With r2SCAN meta-GGA, we obtain for tin-119 Mössbauer spectra of Ce₃PdPt₂Sn₃ [P-62m] a tin isomer shift referenced to SnO₂ or CaSnO₃ of 1.85 mm/s, a quadrupolar splitting for Sn of -0.81 mm/s, a principal component of the electric field gradient at the tin site of 9.45 ×10²¹ V/m² and a η_Q(Sn) of 0.42.